AlGa₄NP₄ (Cm, monoclinic)
functional: r2SCAN
cell volume V: 363.4 Å³
number of atoms in the cell: 20

Cd₂Mn₂SeTe₃ (P3m1, trigonal)
functional: PBEsol
remark: not the ground state
cell volume V: 244.4 Å³
number of formula units Z: 1

HfSe (P-6m2)
functional: r2SCAN+rVV10
cell volume V (Z = 1): 38.26 Å³

Hf2PdSi2 (P4/mbm)
functional: PBEsol
cell volume V (Z = 2): 162.5 Å³
volume per atom: 16.25 Å³

Pb2TmSbO6 (R-3)
functional: r2SCAN
cell volume V (hexagonal axes): 422.1 Å³
number of formula units Z: 3

TiNb3 (Immm)
functional: r2SCAN+rVV10
cell volume V: 140.9 Å³
number of formula units Z: 2

hexagonal close-packed Ti
functional: r2SCAN
cell volume V: 34.60 Å³
number of atoms in the cell: 2

W₃Ge (P4/mmm, tetragonal)
functional: HSE06
cell volume V: 61.61 Å³
number of atoms in the cell: 4

TlAt (Fm3̄m, cubic)
functional: PET-MAD-S 1.6 (machine-learned potential)
cell volume V: 374.4 Å³
number of formula units Z: 4

Ti₂N (P3̄m1, trigonal)
functional: MACE-MPA-0 (machine-learned potential)
cell volume V (Z = 1): 37.23 Å³

Pb₄AsI₅ (C2/m, monoclinic)
functional: PBEsol
cell volume V: 761.8 Å³
number of formula units Z: 2

Li₇CuSi₂ (Pnma, orthorhombic)
functional: r2SCAN
cell volume V: 599.2 Å³
number of formula units Z: 4

Sc₂MgHfRh₄ (R3̄m, rhombohedral)
functional: r2SCAN
cell volume V (hexagonal axes, 24 atoms): 390.5 Å³

SrGa₂Te₂Se₂ (Cccm, orthorhombic)
functional: r2SCAN+rVV10
cell volume V: 837.8 Å³
number of formula units Z: 4

ZrV₃C₂N₂ (Pmmm, orthorhombic)
functional: PBEsol
cell volume V (8 atoms): 76.17 Å³

La3Cr2N6 (I4/mmm)
functional: r2SCAN
cell volume V (Z = 2): 296.8 Å³

HP3-SiS₂
functional: r2SCAN+D4
cell volume V: 261.2 Å³
number of formula units Z: 4

UO3 (Pm-3m)
functional: r2SCAN+U
cell volume V: 71.04 Å³
number of formula units Z: 1

AcHO₂ (P2₁/m, monoclinic)
functional: MACE-MPA-0 (machine-learned potential)
cell volume V: 121.9 Å³
number of atoms in the cell: 8
volume per atom: 15.24 Å³

Ni₂AgCuIn₈ (P422, tetragonal)
functional: PET-OMat-S (machine-learned potential)
cell volume V (12 atoms): 242.7 Å³

ordered SrTi₀.₅Hf₀.₅O₃ (P4/mmm, tetragonal)
functional: PBEsol
cell volume V (10 atoms): 128.4 Å³

Cd₃PCl₃ (Pnma, orthorhombic)
functional: r2SCAN+rVV10
cell volume V (28 atoms): 720.4 Å³

IrCo₃Al₄ (P4/mmm, tetragonal)
functional: PBEsol
cell volume V (Z = 1): 94.66 Å³

MgHg₂S₃ (Pmn2₁, orthorhombic)
functional: LDA
cell volume V: 286.1 Å³
number of atoms in the cell: 12

YInCO (R3̄m, rhombohedral)
functional: LDA
cell volume V (hexagonal axes, Z = 6): 359.6 Å³
volume per atom: 14.98 Å³

Y₂BiNiO₆ (P2₁/c, monoclinic)
functional: r2SCAN+U+rVV10
cell volume V: 1016 Å³
number of atoms in the cell: 80

Nb₂C (P3̄m1, trigonal)
functional: rSCAN
cell volume V: 42.19 Å³
number of formula units Z: 1
volume per atom: 14.06 Å³

NbAs₂ (C2/m, monoclinic)
functional: PBEsol
cell volume V: 212.5 Å³
number of atoms in the cell: 12
volume per atom: 17.71 Å³

ScTi₂GaN (P4/mmm, tetragonal)
functional: r2SCAN
cell volume V (5 atoms): 73.40 Å³

Mg₃HgF₈ (C2/m, monoclinic)
functional: PBE
cell volume V: 306.3 Å³
number of formula units Z: 2

Al3PAs2 (I-4m2)
functional: PBE+D3(BJ)
cell volume V (12 atoms): 263.9 Å³

RhPt (R-3m)
functional: r2SCAN
cell volume V (hexagonal axes, 6 atoms): 87.06 Å³